Simulation summary

cubic W₃Cu in Pm3̄n
functional: LDA
cell volume: 114.6 Å³
number of atoms in the cell: 8

rhombohedral Sr₂ICl₃ in R3m
functional: r2SCAN+rVV10
unit cell volume (hexagonal axes): 581.0 Å³
number of formula units Z: 3

rhombohedral Mg₄MnO₅ in R3̄m
functional: r2SCAN+U
volume of the conventional unit cell (hexagonal axes, 30 atoms): 288.9 Å³

orthorhombic Ca₂NbO₃N in Cmc2₁
functional: r²SCAN
conventional cell volume (28 atoms): 395.4 Å³

Rb3Y2ScO6 in C2/m
functional: r²SCAN
volume of the conventional unit cell (24 atoms): 390.0 Å³

tetragonal ordered Hg₀.₅Cd₀.₅S in P4̄m2
functional: r2SCAN+rVV10
volume of the unit cell (4 atoms): 101.2 Å³
volume per atom: 25.31 Å³

GaY2Ag in Fm-3m
functional: PBEsol
volume of the unit cell (16 atoms): 362.6 Å³

trigonal BePtSe₃ in P3m1
functional: r2SCAN+rVV10
cell volume: 1578 Å³
number of formula units Z: 16

TiMn3 in Cm
functional: r²SCAN
volume of the conventional unit cell: 339.1 Å³
number of formula units Z: 6

CuPbF6 in R-3
functional: r²SCAN
unit cell volume (hexagonal axes, 24 atoms): 339.4 Å³

monoclinic lanthanum orthotantalate (LaTaO₄) in P2/c
functional: PBEsol
cell volume V: 162.8 Å³
number of formula units Z: 2

orthorhombic LaY₄S₅ in Immm
functional: r²SCAN
unit cell volume (20 atoms): 439.8 Å³

monoclinic ordered MoTe₀.₅Se₁.₅ in C2/m
functional: MACE-MPA-0+D3(BJ) (machine-learned potential)
unit cell volume (24 atoms): 516.3 Å³

cubic ZnCu₃S₄ in P4̄3m
functional: CHGNet 0.3.0 (machine-learned potential)
unit cell volume: 146.4 Å³
number of atoms in the cell: 8

YHfSn in P4/nmm
functional: r²SCAN
unit cell volume: 155.0 Å³
number of formula units Z: 2

AcRuO4Br in C2/m
functional: r²SCAN
volume of the unit cell: 590.0 Å³
number of atoms in the cell: 28
volume per atom: 21.07 Å³

V2InC in P63/mmc
functional: LDA
conventional cell volume: 102.0 Å³
number of atoms in the cell: 8

monoclinic MoTe in C2/m
functional: r²SCAN
volume of the unit cell (Z = 12): 672.0 Å³

orthorhombic CaAuIn₄ in Pmma
functional: r²SCAN
unit cell volume (12 atoms): 301.8 Å³

tetragonal Zr₂CN in P4/mmm
functional: vdW-DF-cx
unit cell volume (4 atoms): 49.56 Å³

trigonal ordered In₀.₂₅Al₀.₇₅Sb₀.₅As₀.₅ in P3m1
functional: PET-MAD-S 1.6 (machine-learned potential)
unit cell volume: 218.8 Å³
number of atoms in the cell: 8

trigonal Y₃SbTe₂ in P3̄m1
functional: SCAN
cell volume (Z = 1): 176.1 Å³

trigonal ZnAt₂ in P3̄m1
functional: PET-MAD-S 1.6+D3(BJ) (machine-learned potential)
volume of the conventional unit cell (3 atoms): 100.0 Å³

monoclinic Nb₆Pt₃Cu₂Ni in C2/m
functional: PBEsol
unit cell volume (24 atoms): 362.4 Å³
volume per atom: 15.10 Å³